Calculated properties

A15 Nb₃Pt (No. 223) was studied in DFT (PBEsol), where its ν_H equals 0.325, its polycrystalline longitudinal sound velocity equals 5.429 km/s, its polycrystalline transverse sound velocity equals 2.767 km/s and its elastic Debye temperature θ_D equals 360.1 K. Within rev-vdW-DF2, cubic PdGa (No. 221) is found to have a ν_H of 0.416, a polycrystalline longitudinal sound velocity of 4.205 km/s, a polycrystalline transverse sound velocity of 1.591 km/s and an elastic Debye temperature θ_D of 217.9 K.